Calculated properties

r2SCAN+rVV10 gives Na<sub>3</sub>Sr<sub>2</sub>EuBiSb<sub>2</sub> [Amm2, #38] an electron m* (∥ a) of 0.095 mₑ, a m<sub>e</sub>* along c of 0.72 mₑ and a b-axis electron effective mass of 0.86 mₑ.